formula & space group & method & remark & magnetic moment per formula unit [μB] \\
\hline
ScMoO₂ & P6₃/mmc, #194 & DFT-r2SCAN & - & 0.00 \\
Rb₂Ca₈Si₃As₂ & R3̄m, #166 & DFT-r2SCAN & - & 0.00 \\
FeTe & F-43m & LAK & not the ground state & 3.72 \\
PtGeTe & P2₁3, #198 & r²SCAN+rVV10 & - & 0.00 \\
NaCu₃O₂ & Ibam, #72 & r²SCANh & - & 0.00 \\
Zr₆IrCo & I4/mmm, #139 & DFT-PBEsol & another spin order may be lower & 0.97 \\
Ca₃MoO₆ & P2₁/c, #14 & DFT-HSE06 & - & 0.00 \\
ZrAsTe & P4/nmm, #129 & optB86b-vdW & - & 0.00 \\
Ti₈Nb₂Os & C2/m, #12 & DFT-r2SCAN & the magnetic order is undecided & 0.00 \\
Co3Pd & Imm2 & DFT (LDA) & another spin order may be lower & 5.36 \\
U3Fe2PtGa3 & P-6 & DFT-r2SCAN & doubtful: the cell isn't fully relaxed; another spin order may be lower & 3.58 \\
MoCoSi & Pnma, #62 & DFT-r2SCAN & - & 0.89 \\